Computed values

With r²SCAN+rVV10, we obtain for SiO2(10-10) (P3221)/ScPO4(110) (I41/amd) a shortest distance across of 1.68 Å.
With r²SCAN+rVV10, we obtain for VN(100) (Fm-3m)/Ag4SiO4(111) (P42/n) a shortest distance across of 1.81 Å and an interface dipole of -1.64 eV.
With r²SCAN+rVV10, we obtain for VN(100) (Fm-3m)/InSb(100) (F-43m) a shortest distance across of 2.67 Å and an interface dipole of -0.43 eV.
Calculations on PtSn(10-10) (P63/mmc)/Rb2Se(110) (Fm-3m) with r²SCAN+rVV10 yield a shortest distance across of 2.60 Å and an interface dipole of 1.98 eV.
With r²SCAN+rVV10, we obtain for P-43m Cu3TaTe4(110) on P-62m SrP(10-10) a shortest distance across of 2.20 Å.
With r²SCAN+rVV10, we obtain for Ag(111) (Fm-3m)/GaSb(111)A (F-43m) a shortest distance across of 2.71 Å and an interface dipole of 0.535 eV.
With r²SCAN+rVV10, we obtain for Os(10-10) (P63/mmc)/Ba2SnO4(001) (I4/mmm) a shortest distance across of 2.17 Å and an interface dipole of 4.05 eV.
With r²SCAN+rVV10, we obtain for Pm-3m PrB6(111) on P63/mmc AuSn(0001) a shortest distance across of 2.17 Å.